First-principles data

At the r2SCAN level, Pr₂Ir₃Ge₅ (Ibam) (remark: 4f levels left out) shows an energy above the hull (EAH) of 0.0 meV per atom, an electronic density of states at the Fermi level N(EF) of 0.35 per eV per atom, a bare Sommerfeld coefficient of 8.2 mJ/(mol K²), a density of 10.86 g/cm³ and a ΔHf (incl. SOC) of -0.800 eV per atom.
At the r2SCAN level, V₂Ni (Fmmm) shows an energy above the hull (EAH) of 46 meV per atom, an atomisation energy per atom of 4.80 eV per atom, an electronic density of states at the Fermi level N(EF) of 0.93 per eV per atom, a bare Sommerfeld coefficient of 6.54 mJ/(mol K²) and a density of 7.33 g/cm³.
According to r2SCAN, Sc2TiPt3 (Immm) has an energy above the hull (EAH) of 0.0 meV per atom, an atomisation energy per atom of 6.19 eV per atom, an electronic density of states at the Fermi level N(EF) of 0.46 per eV per atom, a bare Sommerfeld coefficient of 6.48 mJ/(mol K²), a density of 11.4 g/cm³ and a ΔHf (incl. SOC) of -1.213 eV per atom.
According to r2SCAN, La3MgPt (C2/m) has an energy above the hull (EAH) of 70 meV per atom, an atomisation energy per atom of 4.38 eV per atom, an electronic density of states at the Fermi level N(EF) of 0.90 per eV per atom, a bare Sommerfeld coefficient of 10.55 mJ/(mol K²), a density of 6.91 g/cm³ and a ΔHf (incl. SOC) of -0.537 eV per atom.
According to r2SCAN, SrPd6Si4 (P-6m2) has an energy above the hull (EAH) of 5 meV per atom, an atomisation energy per atom of 4.81 eV per atom, an electronic density of states at the Fermi level N(EF) of 0.33 per eV per atom, a bare Sommerfeld coefficient of 8.7 mJ/(mol K²) and a density of 8.05 g/cm³.
According to r2SCAN, Ti5AuIn2 (I4/mmm) has an energy above the hull (EAH) of 72 meV per atom, an atomisation energy per atom of 4.21 eV per atom, an electronic density of states at the Fermi level N(EF) of 0.75 per eV per atom, a bare Sommerfeld coefficient of 14.08 mJ/(mol K²), a density of 7.63 g/cm³ and a ΔHf (incl. SOC) of -0.271 eV per atom.
As measured, YCoC (P42/mmc) has a Sommerfeld coefficient of 14.01 mJ/(mol K²). At the r2SCAN level, YCoC (P4/mmm) shows an energy above the hull (EAH) of 67 meV per atom, an atomisation energy per atom of 5.79 eV per atom, an electronic density of states at the Fermi level N(EF) of 0.34 per eV per atom, a bare Sommerfeld coefficient of 2.43 mJ/(mol K²) and a density of 5.77 g/cm³.
At the r2SCAN level, YTaCo (P4/nmm) shows an energy above the hull (EAH) of 45 meV per atom, an atomisation energy per atom of 5.69 eV per atom, an electronic density of states at the Fermi level N(EF) of 0.82 per eV per atom, a bare Sommerfeld coefficient of 5.76 mJ/(mol K²), a density of 9.19 g/cm³ and a ΔHf (incl. SOC) of -0.099 eV per atom.
According to r2SCAN+U, Sr₃TiNb₂O₉ (P3̄m1) has an energy above the hull (EAH) of 2 meV per atom, an electronic density of states at the Fermi level N(EF) of 0.24 per eV per atom, a bare Sommerfeld coefficient of 8.4 mJ/(mol K²) and a density of 5.55 g/cm³.
According to r2SCAN, Mg₂PdSn₂ (C2/m) has an energy above the hull (EAH) of 31 meV per atom, an atomisation energy per atom of 3.19 eV per atom, an electronic density of states at the Fermi level N(EF) of 0.27 per eV per atom, a bare Sommerfeld coefficient of 3.15 mJ/(mol K²), a density of 5.94 g/cm³ and a ΔHf (incl. SOC) of -0.376 eV per atom.
At the r2SCAN level, ScMgTi₂N (P4/mmm) shows an energy above the hull (EAH) of 96 meV per atom, an atomisation energy per atom of 4.77 eV per atom, an electronic density of states at the Fermi level N(EF) of 0.43 per eV per atom, a bare Sommerfeld coefficient of 5.00 mJ/(mol K²) and a density of 3.77 g/cm³.
At the r2SCAN level, RhCuGa₂ (Cmme) shows an energy above the hull (EAH) of 0.0 meV per atom, an atomisation energy per atom of 4.23 eV per atom, an electronic density of states at the Fermi level N(EF) of 0.11 per eV per atom, a bare Sommerfeld coefficient of 1.00 mJ/(mol K²) and a density of 9.46 g/cm³.
At the r2SCAN level, Hf₂ZrRu (P4/mmm) shows an energy above the hull (EAH) of 65 meV per atom, an atomisation energy per atom of 6.56 eV per atom, an electronic density of states at the Fermi level N(EF) of 0.83 per eV per atom, a bare Sommerfeld coefficient of 7.88 mJ/(mol K²), a density of 11.59 g/cm³ and a ΔHf (incl. SOC) of -0.385 eV per atom.
At the r2SCAN+U+rVV10 level, NiClF₂ (R3̄m) shows an energy above the hull (EAH) of 277 meV per atom, an electronic density of states at the Fermi level N(EF) of 0.20 per eV per atom, a bare Sommerfeld coefficient of 1.92 mJ/(mol K²) and a density of 3.34 g/cm³.
At the r2SCAN level, ZrMnSi₂ (Pbam) shows an energy above the hull (EAH) of 8 meV per atom, an atomisation energy per atom of 5.21 eV per atom, an electronic density of states at the Fermi level N(EF) of 0.34 per eV per atom, a bare Sommerfeld coefficient of 3.20 mJ/(mol K²) and a density of 5.65 g/cm³.
At the r2SCAN level, Ce₂WN₄ (I4/mmm) shows an energy above the hull (EAH) of 2 meV per atom, an atomisation energy per atom of 6.37 eV per atom, an electronic density of states at the Fermi level N(EF) of 0.54 per eV per atom, a bare Sommerfeld coefficient of 8.96 mJ/(mol K²), a density of 9.01 g/cm³ and a ΔHf (incl. SOC) of -1.359 eV per atom.
In experiments on Co3Sn2 (NiAs type, P63/mmc), the formation enthalpy is -56.4 kJ/mol (298 K). At the r2SCAN level, Co₃Sn₂ (Pnma) shows an energy above the hull (EAH) of 96 meV per atom, an atomisation energy per atom of 4.04 eV per atom, an electronic density of states at the Fermi level N(EF) of 0.63 per eV per atom, a bare Sommerfeld coefficient of 7.45 mJ/(mol K²), a density of 8.98 g/cm³ and a ΔHf (incl. SOC) of 0.098 eV per atom.
According to r2SCAN, TiV₂Ir (P4₂/mmc) has an energy above the hull (EAH) of 43 meV per atom, an atomisation energy per atom of 5.86 eV per atom, an electronic density of states at the Fermi level N(EF) of 0.63 per eV per atom, a bare Sommerfeld coefficient of 5.92 mJ/(mol K²), a density of 10.06 g/cm³ and a ΔHf (incl. SOC) of -0.580 eV per atom.
According to r2SCAN, MgFe₂NiC (P4/mmm) has an energy above the hull (EAH) of 122 meV per atom, an atomisation energy per atom of 4.61 eV per atom, an electronic density of states at the Fermi level N(EF) of 0.39 per eV per atom, a bare Sommerfeld coefficient of 4.60 mJ/(mol K²) and a density of 5.98 g/cm³.
According to r2SCAN, LaPd₃Ga (Imma) has an energy above the hull (EAH) of 83 meV per atom, an atomisation energy per atom of 4.59 eV per atom, an electronic density of states at the Fermi level N(EF) of 0.42 per eV per atom, a bare Sommerfeld coefficient of 5.00 mJ/(mol K²) and a density of 8.74 g/cm³.
According to r2SCAN, Nb₂VFe₃ (R3̄m) has an energy above the hull (EAH) of 0.0 meV per atom, an atomisation energy per atom of 5.34 eV per atom, an electronic density of states at the Fermi level N(EF) of 0.62 per eV per atom, a bare Sommerfeld coefficient of 8.70 mJ/(mol K²) and a density of 8.07 g/cm³.
At the r2SCAN+rVV10 level, Nb₂PTe₂ (R3̄m) shows an energy above the hull (EAH) of 42 meV per atom, an atomisation energy per atom of 5.16 eV per atom, an electronic density of states at the Fermi level N(EF) of 0.41 per eV per atom, a bare Sommerfeld coefficient of 4.80 mJ/(mol K²), a density of 6.77 g/cm³ and a ΔHf (incl. SOC) of -0.734 eV per atom.
According to r2SCAN, MnPd₄Al (C2/m) has an energy above the hull (EAH) of 31 meV per atom, an atomisation energy per atom of 4.48 eV per atom, an electronic density of states at the Fermi level N(EF) of 0.31 per eV per atom, a bare Sommerfeld coefficient of 4.38 mJ/(mol K²) and a density of 9.62 g/cm³.
At the r2SCAN level, Ti₄Fe₃Rh (P4/mmm) shows an energy above the hull (EAH) of 4 meV per atom, an atomisation energy per atom of 5.16 eV per atom, an electronic density of states at the Fermi level N(EF) of 0.44 per eV per atom, a bare Sommerfeld coefficient of 8.32 mJ/(mol K²) and a density of 7.07 g/cm³.
According to r2SCAN, Sc₆MnP₂ (P6̄2m) has an energy above the hull (EAH) of 22 meV per atom, an atomisation energy per atom of 4.59 eV per atom, an electronic density of states at the Fermi level N(EF) of 0.45 per eV per atom, a bare Sommerfeld coefficient of 9.54 mJ/(mol K²) and a density of 3.65 g/cm³.
According to r2SCAN, CrNi2Ir2 (Immm) has an energy above the hull (EAH) of 91 meV per atom, an atomisation energy per atom of 5.47 eV per atom, an electronic density of states at the Fermi level N(EF) of 1.18 per eV per atom, a bare Sommerfeld coefficient of 13.85 mJ/(mol K²), a density of 14.74 g/cm³ and a ΔHf (incl. SOC) of -0.067 eV per atom.
At the r2SCAN level, Li₃Ce₂MnSe₆ (C2/m) shows an energy above the hull (EAH) of 25 meV per atom, an atomisation energy per atom of 4.20 eV per atom, an electronic density of states at the Fermi level N(EF) of 0.87 per eV per atom, a bare Sommerfeld coefficient of 24.6 mJ/(mol K²) and a density of 4.96 g/cm³.
At the r2SCAN level, CaLa (P4/nmm) shows an energy above the hull (EAH) of 14 meV per atom, an atomisation energy per atom of 2.99 eV per atom, an electronic density of states at the Fermi level N(EF) of 1.02 per eV per atom, a bare Sommerfeld coefficient of 4.82 mJ/(mol K²) and a density of 3.62 g/cm³.
According to r2SCAN, PdPtCu₂ (Fm3̄m) has an energy above the hull (EAH) of 20 meV per atom, an atomisation energy per atom of 4.53 eV per atom, an electronic density of states at the Fermi level N(EF) of 0.96 per eV per atom, a bare Sommerfeld coefficient of 9.08 mJ/(mol K²), a density of 13.37 g/cm³ and a ΔHf (incl. SOC) of -0.127 eV per atom.
At the r2SCAN level, Pd7Cu2Au3 (Fmmm) shows an energy above the hull (EAH) of 11 meV per atom, an atomisation energy per atom of 3.98 eV per atom, an electronic density of states at the Fermi level N(EF) of 0.63 per eV per atom, a bare Sommerfeld coefficient of 17.6 mJ/(mol K²), a density of 13.45 g/cm³ and a ΔHf (incl. SOC) of -0.093 eV per atom.
At the r2SCAN level, Zr4NbC5 (I4/mmm) shows an energy above the hull (EAH) of 17 meV per atom, an atomisation energy per atom of 7.66 eV per atom, an electronic density of states at the Fermi level N(EF) of 0.21 per eV per atom, a bare Sommerfeld coefficient of 5.0 mJ/(mol K²) and a density of 6.78 g/cm³.
At the r2SCAN level, MnAu₂Zn₅ (I4/mmm) shows an energy above the hull (EAH) of 66 meV per atom, an atomisation energy per atom of 2.32 eV per atom, an electronic density of states at the Fermi level N(EF) of 0.30 per eV per atom, a bare Sommerfeld coefficient of 5.60 mJ/(mol K²), a density of 10.79 g/cm³ and a ΔHf (incl. SOC) of -0.143 eV per atom.